Calculated properties

With DFT-HSE06, we obtain for NaBiF4 in I4_1/amd, No. 141 a calculated minimum vertical band gap of 6.232 eV, a GH of 24.58 GPa, an isotropic Young's modulus in the Voigt–Reuss–Hill (VRH) scheme of 65.24 GPa, an elastic stiffness coefficient c11 of 108.5 GPa, an elastic stiffness coefficient c12 of 30.27 GPa and an elastic stiffness coefficient c13 of 38.59 GPa.